Computed values

CeHIBr [P-3m1]; r2SCAN+rVV10; electron occupation of the 5d subshell per cerium atom 1.8; electron occupation of the 4f subshell per cerium atom 1.2; normalized first moment of the occupied Ce 4f projected density of states about the VBM -0.26 eV; electron occupation of the 1s subshell per hydrogen atom 1.2; normalized first moment of the occupied H 1s projected density of states about the VBM -3.32 eV; electron occupation of the 5p subshell per iodine atom 5.2